formula & symmetry & case & theory & remark & result \\
\hline
In0.1875Ga0.8125As0.5625P0.4375/In0.5Al0.3125Ga0.1875P on GaAs(001) & - & - & HSE06+SOC & - & conduction-band offset (In$_{0.5}$Al$_{0.3125}$Ga$_{0.1875}$P minus In$_{0.1875}$Ga$_{0.8125}$As$_{0.5625}$P$_{0.4375}$) 0.178 eV; valence-band offset (In$_{0.1875}$Ga$_{0.8125}$As$_{0.5625}$P$_{0.4375}$ minus In$_{0.5}$Al$_{0.3125}$Ga$_{0.1875}$P) 0.498 eV; calculated bandgap of In$_{0.1875}$Ga$_{0.8125}$As$_{0.5625}$P$_{0.4375}$ 1.52 eV; calculated bandgap of In$_{0.5}$Al$_{0.3125}$Ga$_{0.1875}$P 2.20 eV \\
SrCaPdSi$_{3}$ & Fmmm, #69 & - & DFT-r2SCAN & - & Bader volume averaged over Sr sites 18.5 Å3; Bader volume averaged over Ca sites 14.5 Å3; Bader volume averaged over Pd sites 26.3 Å3; Bader volume averaged over Si sites 24.2 Å3 \\
Ir$_{4}$Ge$_{5}$ & P-4c2, #116 & (112) surface plane & DFT-r2SCAN & on (112), with the saddle 0.04 eV below the gas & r2SCAN H$_{2}$O(g) dissociative chemisorption barrier 0.00 eV \\
zinc-blende GaSb & F-43m & +3% biaxial strain in the (110) plane & DFT (LDA) & - & V/N 29 Å3/atom \\
Au2AgCuIn & R3m & (11-20) surface, 8.9 Å film & DFT-PBEsol & - & E$_{surf}$ 0.8 J/m2 \\
InP(110) covered by SnSe(100) (Pnma) & - & - & r2SCAN+rVV10 & - & work per unit area to separate the interface into two free surfaces 0.444 J/m2; minimum atom–atom distance between film and substrate 2.68 Å; dipole-induced potential shift at the interface -0.640 eV \\
CuBiO$_{2}$ & C2/m, #12 & (010) surface plane, thickness t = 9.0 Å & DFT-PBEsol & - & surface EA 3.5 eV \\
La$_{3}$Cu$_{2}$In$_{3}$ & C2/m, #12 & - & DFT-r2SCAN & - & (ρλ)_max (worst transport axis) 30.1 ×10⁻¹⁶ Ω m² \\
AlPuO$_{3}$ & Pm-3m, #221 & - & DFT-r2SCAN & - & minimum Al–O interatomic distance 1.87 Å; minimum Pu–O interatomic distance 2.65 Å \\
TaMnFeAl & F-43m, #216 & - & DFT-r2SCAN & - & wavelength of the dip in reflectivity 520 nm; R at the reflectance dip 45 % \\
AgAl & - & thin (100)-oriented layer, thickness ≈ 9 Å, indexed as {110} in the underlying cubic cell & DFT-r2SCAN & - & N(E) within ~0.2 eV of E$_{F}$ 0.369 states/eV per atom \\
Mg$_{8}$Zr & I4/mmm, #139 & - & DFT-r2SCAN & - & plasma frequency 3.63 eV; √⟨v_F²⟩ 4.29 ×10⁵ m/s; electrical resistivity times electron MFP 19.1 ×10⁻¹⁶ Ω m²; smallest principal plasma frequency 3.04 eV; maximum plasma energy ħω_p 4.59 eV; ρλ along the most favorable axis 14.8 ×10⁻¹⁶ Ω m² \\
CaNiTi(PO$_{4}$)$_{3}$ & R3c, #161 & - & r2SCAN+U & - & calculated full band gap of the gapped spin channel 3.07 eV \\
MoRu$_{6}$ & C2/m, #12 & (100) surface plane, thickness t = 8.4 Å & MS1 & doubtful: it includes the strain energy of another functional's geometry & E$_{surf}$ 3.3 J/m2 \\
DyV$_{8}$O$_{12}$ & I4$_{1}$/amd, #141 & - & r2SCAN+U & - & largest altermagnetic band splitting 0.24 eV; average altermagnetic spin splitting 0.048 eV; stabilization energy of the best altermagnetic state over the best non-altermagnetic state 9.7 meV per magnetic atom \\
Ba$_{2}$CN$_{2}$I$_{2}$ & C2/m, #12 & - & DFT-PBEsol & - & total (electronic + ionic) dielectric constant 9 \\
Ti$_{6}$CuTe$_{2}$ & P-62m, #189 & - & DFT (LDA) & - & N(E) within ~0.2 eV of E$_{F}$ 0.753 states/eV per atom \\
Y3VO6 & R-3 & - & Boltzmann equation in r2SCAN+U+rVV10 & - & coherence fraction κ$_{C}$/κ$_{L}$ at 300 K (r2SCAN+U, BTE) 12.00 %; average frequency-normalised phonon broadening at 300 K from r2SCAN+U Boltzmann transport calculations 2.40 % \\
chalcopyrite ZnGeAs$_{2}$ & - & substitutional Al impurity at the Zn site, at the allowed chemical potentials that minimize its formation energy & r2SCAN with HSE06 band edges & further charges may be stable & formation energy with the Fermi level at midgap 0.38 eV \\
CrMo$_{2}$Se$_{4}$S$_{2}$ & Pc, #7 & at 300 kelvin & r2SCAN+rVV10 & - & phonon frequency below which 50% of the heat is carried 70 cm⁻¹; phonon frequency below which 90% of the heat is carried 133 cm⁻¹ \\
YRh2Al & Fm-3m & - & DFT-r2SCAN & metallic, and in good metals electrons carry most of the heat & K/G 2.70; longitudinal sound velocity v$_{L}$ 5.29 km/s; transverse sound velocity 2.63 km/s; average sound velocity 2.96 km/s; Debye temperature θ$_{D}$ 346 K; minimum phonon thermal conductivity 0.91 W/mK \\
Rb$_{2}$GaPu$_{3}$O$_{12}$ & C2/m, #12 & - & DFT-r2SCAN & - & enthalpy of formation -2.4 eV atom⁻¹ \\
PdAl$_{2}$ & Fm-3m, #225 & strained +6.75% in shear between [110] and [001] & DFT (LDA) & without LO-TO splitting & highest phonon wavenumber at q = 0 (without LO–TO splitting) 293 cm⁻¹ \\
CrB-type ScSi & Cmcm & -1% uniaxial strain along [010] & GAM & - & minimum optical phonon frequency ω$_{min}$ at the Γ point (imaginary modes negative) 226.7 cm⁻¹ \\